We ran r2SCAN+SOC on holes in ZrP2O7 (Pa-3) (remark: The holes are so heavy that they may hop rather than move in bands, which the calculation assumes) and found that its thermopower at 600 K for a doping level of 1e+18 cm⁻³ is 820 μV K⁻¹, its thermopower at 600 K for a doping level of 1e+19 cm⁻³ is 621 μV K⁻¹, its thermopower at 600 K for a doping level of 1e+20 cm⁻³ is 423 μV K⁻¹ and its thermopower at 600 K for a doping level of 1e+21 cm⁻³ is 223 μV K⁻¹.